DFT results

Calculations on NaMgSb in P4/nmm with HSE06 yield a calculated band gap Eg of 1.60 eV. Experimentally, SnF4 (I4/mmm) has a cohesive energy of 3.69 eV per atom (heats of formation), a density of 4.78 g/cm³ (292 K) and a formation enthalpy of -1188 kJ/mol (298.15 K). Calculations on stannic fluoride (SnF4) in Cmmm with r2SCAN+rVV10 yield an energy above the ground-state hull of 70 meV per atom, a cohesive energy (E_coh) of 4.01 eV per atom, a calculated density of 5.13 g/cm^3 and a formation energy E_f calculated with spin–orbit coupling (SOC) of -2.598 eV per atom. With r2SCAN+U, we obtain for MgZnMnSiO6 in Cmce a net spin moment of 0.30 μ_B/atom. With MACE-MPA-0 (machine-learned potential), we obtain for the La-Ni-Au compound La2Ni2Au in Cmmm ((001)-plane biaxial strain: -0.8%) a cell volume per atom of 21.8 Å3/atom. With r2SCAN, we obtain for the (110) surface of Heusler Cu2MnIn (top layer Cu2MnIn, then Cu2MnIn) an isotropic part of the surface stress tensor (positive for tension) of 2.1 N/m. With r2SCAN, we obtain for the magnesium indium arsenide MgIn2As2 in P6_3/mmc an average Bader volume of Mg of 6.8 Å3, an average Bader volume of In of 25.9 Å3 and an average Bader volume of As of 32.8 Å3. Calculations on Mg8Hg7RhTe16 in R3m with r2SCAN+rVV10 yield a maximum magnetic moment on an individual atom of 1.38 Bohr magnetons, a magnetization of 0.00 T and an energy gain of the FM state over the most stable alternative spin configuration of -91 meV per magnetic atom. Calculations on the (11-20) surface of ordered Mg0.5Cd0.5S0.75Te0.25 in P3m1 (film 6.3 angstroms in thickness) with LDA yield a calculated band gap Eg of 2.06 eV. Calculations on ordered Ta0.5Nb0.5Sn2 in I422 ((110)-plane biaxial strain: +3%) with SevenNet-l3i5 (machine-learned potential) yield an energy difference ΔE with respect to the unstrained lattice of 18.89 meV per atom and an average in-plane normal stress (+ tensile, − compressive) of 4.157 GPa. With r2SCAN, we obtain for Ge4SPoTe2 in Fmm2 an electron band mass of 0.18 m_0. Calculations on C15H10Cl2N2O2 in P-1 with r2SCAN+rVV10 yield an energy above the ground-state hull of 356 meV per atom, a cohesive energy (E_coh) of 5.15 eV per atom and a calculated density of 1.59 g/cm^3. Calculations on electrons in the conduction band of calcium fluorotitanate (CaTiF6) in Fm-3m with r2SCAN+SOC (remark: The electrons are so heavy that they may hop rather than move in bands, which the calculation assumes) yield a peak relaxation-time-normalized power factor at 300 K of 18 ×10¹⁰ W/(m K² s), a peak relaxation-time-normalized power factor at 600 K of 14 ×10¹⁰ W/(m K² s) and a peak relaxation-time-normalized power factor at 900 K of 9.9 ×10¹⁰ W/(m K² s). With r2SCAN, we obtain for the Y-Zr-Cu compound YZrCu in P4/nmm a mean Bader charge on yttrium atoms of 1.38 e, a mean Bader charge on zirconium atoms of 0.89 e and a mean Bader charge on copper atoms of -2.27 e. With PET-OMat-S (machine-learned potential), we obtain for Sc4P3N in Pm-3m a Debye characteristic temperature from elastic data of 564.3 K. With r2SCAN+U, we obtain for the sodium iron titanium oxide NaFeTi3O8 in Cm a dNN(Ti–O) of 1.79 angstrom, a dNN(Fe–O) of 1.90 angstrom and a dNN(Na–O) of 2.43 angstrom. With r2SCAN, we obtain for the calcium indium germanide Ca3In4Ge2 in P-62m a G of 22.0 GPa, a Young's modulus of 57.3 GPa, a Poisson's ratio σ of 0.30, a calculated density of 5.29 g/cm^3, a bulk modulus of 47.9 GPa and a universal anisotropy index A^U of 0.14.